Calculated properties

According to r²SCAN+rVV10, Tl3Ti3I14 (P-1) (remark: the magnetic order is undecided) has a maximum on-site magnetic moment of 0.90 Bohr magnetons, a μ_0M_s of 0.02 T and an energy gain of the FM state over the most stable alternative spin configuration of 0.0 meV per magnetic atom.